DFT results

Task: estimate the r2SCAN+DMFT at 600 K with a fixed double counting result for molybdenum iron beryllium boride (Mo6Fe5BeB6) (P21/m, #11) (double counting: fixed, bands: r2scan, kelvin: 600).
Answer: relative DMFT spectral weight of the magnetic ions at the poorer gap edge (taken as 0 for no gap or a gap set by a wide band) 0.00 %

Q: What does PBEsol+DMFT at 600 K with a fixed double counting give for titanium germanide (Ti3Ge) (I-4, #82)?
A: The relative DMFT spectral weight of the magnetic ions at the poorer gap edge (taken as 0 for no gap or a gap set by a wide band) is 0.00 %.

Task: estimate the r2SCAN+DMFT at 600 K with a fixed double counting result for tantalum vanadium manganese antimonide (TaVMn2Sb2) (P-4m2, #115) (double counting: fixed, bands: r2scan, kelvin: 600).
Answer: relative DMFT spectral weight of the magnetic ions at the poorer gap edge (taken as 0 for no gap or a gap set by a wide band) 0.00 %

Task: estimate the PBEsol+DMFT at 600 K with a fixed double counting result for eta-Nb3Cr3C.
Answer: relative DMFT spectral weight of the magnetic ions at the poorer gap edge (taken as 0 for no gap or a gap set by a wide band) 0.00 %

Task: estimate the PBEsol+DMFT at 600 K with a fixed double counting result for ScFeGe (P-62m).
Answer: relative DMFT spectral weight of the magnetic ions at the poorer gap edge (taken as 0 for no gap or a gap set by a wide band) 0.00 %

Q: What does PBEsol+DMFT at 600 K with a fixed double counting give for lithium calcium nickel nitride (LiCa6Ni5N6) (Pmmm, #47) (double counting: fixed, bands: pbesol, kelvin: 600)?
A: The relative DMFT spectral weight of the magnetic ions at the poorer gap edge (taken as 0 for no gap or a gap set by a wide band) is 0.00 %.

Q: What does r2SCAN+DMFT at 600 K with a fixed double counting give for MgZrFe2Co2 intermetallic (Imm2, #44) (double counting: fixed, bands: r2scan, kelvin: 600)?
A: The relative DMFT spectral weight of the magnetic ions at the poorer gap edge (taken as 0 for no gap or a gap set by a wide band) is 0.00 %.

Task: estimate the PBEsol+DMFT at 600 K with a fixed double counting result for Co2Ni intermetallic (Pnma, #62) (double counting: fixed, kelvin: 600).
Answer: relative DMFT spectral weight of the magnetic ions at the poorer gap edge (taken as 0 for no gap or a gap set by a wide band) 0.00 %